Calculated properties

With r2SCAN+rVV10, we obtain for Sn3Se3S (space group P21/m) an exfoliation energy of 30.0 meV/Å^2, an exfoliation energy per atom of 89 meV/atom and a monolayer E_vac − E_VBM of 5.06 eV. Calculations on InAsSe (space group Pnma, no. 62) with r2SCAN+rVV10 yield an exfoliation energy of 21.8 meV/Å^2, an exfoliation energy per atom of 106 meV/atom, a monolayer E_vac − E_VBM of 5.56 eV and a χ (monolayer) of 4.14 eV.